Task: estimate the DFT (r2SCAN) result for the (0001) surface of Ti8Al4CO3 (P-3m1) (ending in half a plane of O over Ti, Al, Ti, O, Ti, Al and Ti).
Answer: E<sub>surf</sub> 1.84 J m⁻²

Q: What does hybrid DFT (HSE06) give for the (110) surface of Sr4CaO5 (I4/m) (5.6 Å film)?
A: The E<sub>surf</sub> is 0.95 J m⁻².

Q: What does DFT (r2SCAN) give for the (001) surface plane of Fe<sub>3</sub>CoAl<sub>6</sub> (P4/mmm)?
A: The E<sub>surf</sub> is 1.57 J m⁻².

Task: estimate the DFT (r2SCAN) result for the (0001) surface plane of TaCo<sub>3</sub> (R-3m) (top layer Ta, then 3 Co).
Answer: E<sub>surf</sub> 2.58 J m⁻²

Q: What does DFT (r2SCAN) give for the (102) surface plane of Ta<sub>5</sub>GeSi<sub>2</sub> (I4/mcm)?
A: The E<sub>surf</sub> is 2.58 J m⁻².

Q: What does DFT (r2SCAN) give for the (101) surface plane of LiCdIn<sub>2</sub> (P4/mmm)?
A: The E<sub>surf</sub> is 0.54 J m⁻².

Q: What does DFT (r2SCAN) give for the (10-11) surface plane of Ti<sub>3</sub>Ni<sub>4</sub> (R-3) (top layer half a layer of Ni, then Ni and Ti)?
A: The E<sub>surf</sub> is 2.36 J m⁻².

Q: What does DFT (r2SCAN) give for the (101) surface plane of NaAlSi<sub>6</sub>O(CN<sub>2</sub>)<sub>4</sub>N<sub>6</sub> (P1)?
A: The E<sub>surf</sub> is 1.22 J m⁻².

Q: What does r2SCAN+rVV10 give for the (100) surface plane of BiSb<sub>3</sub>Te<sub>3</sub>S<sub>3</sub> (Cm)?
A: The E<sub>surf</sub> is 0.14 J m⁻².

Q: What does HISS+SOC give for the (100) surface plane of NaCa<sub>3</sub>Bi<sub>2</sub>H (Immm) (6.9 Å slab) (remark: doubtful: it includes the strain energy of another functional's geometry)?
A: The E<sub>surf</sub> is 0.92 J m⁻².

Task: estimate the DFT (r2SCAN) result for the (230) surface plane of AgCu<sub>2</sub>AsS<sub>4</sub> (Pmn2<sub>1</sub>).
Answer: E<sub>surf</sub> 0.29 J m⁻²

Task: estimate the DFT (r2SCAN) result for the (001) surface plane of Mg<sub>2</sub>IrZn<sub>2</sub> (C2/c) (13.2 Å slab).
Answer: E<sub>surf</sub> 1.24 J m⁻²